Calculated properties

r²SCAN run on arsenopyrite-type FeAsSe finished: volume of the unit cell (Z = 4) = 188.2 Å³
DFT-LDA run on GaAlInP3 (space group Cm, no. 8) finished: volume of the unit cell = 514.7 Å³, number of formula units Z = 4
MACE-MPA-0+D3(BJ) (machine-learned potential) run on silicon disulfide (space group P42/nmc, no. 137) finished: conventional cell volume (6 atoms) = 122.1 Å³
r2SCAN+D3(BJ) run on BiSb2Te4 (space group R-3m) finished: cell volume (hexagonal axes, 21 atoms) = 688.5 Å³, volume per atom = 32.79 Å³
r2SCANh run on AlZn2CuSe4 (space group I-42m, no. 121) finished: volume of the conventional unit cell = 354.4 Å³, number of formula units Z = 2
vdW-DF3-opt1 run on Ag2MgGeSe4 (space group I-4, no. 82) finished: unit cell volume (16 atoms) = 403.0 Å³
GGA-PBE run on B20 cobalt monogermanide (space group P213, no. 198) finished: unit cell volume (8 atoms) = 99.81 Å³, volume per atom = 12.48 Å³
r2SCAN+D3(BJ) run on Zr3HfSTe7 (space group P3m1, no. 156) finished: volume of the conventional unit cell = 357.1 Å³, number of formula units Z = 1
PET-OMAD-S (machine-learned potential) run on corundum-type indium(III) sulfide finished: cell volume V (hexagonal axes) = 659.5 Å³, number of formula units Z = 6, volume per atom = 21.98 Å³
r²SCAN run on lithium perrhenate (space group I41/a, no. 88) finished: cell volume V (Z = 4) = 302.6 Å³, volume per atom = 12.61 Å³
r2SCAN+rVV10 run on yavapaiite-type BaMoP2O8 finished: cell volume V (24 atoms) = 333.4 Å³
GGA-PBEsol run on Ta3Nb3W4Mo4 (space group Cmmm) finished: conventional cell volume = 456.0 Å³, number of formula units Z = 2
GGA-PBEsol run on SnRuSr2O6 (space group P4/mbm, no. 127) finished: unit cell volume = 250.1 Å³, number of formula units Z = 2
MS-PBEl run on Be4Si4SbNAs6 (space group P1, no. 1) finished: unit cell volume = 291.6 Å³, number of formula units Z = 1
HSE run on AuHgNi10 (space group C2/m, no. 12) (remark: doubtful) finished: volume of the conventional unit cell = 302.4 Å³, number of atoms in the cell = 24
vdW-DF3-opt1 run on AuSr2Sb (space group P4/mmm, no. 123) finished: unit cell volume (4 atoms) = 116.9 Å³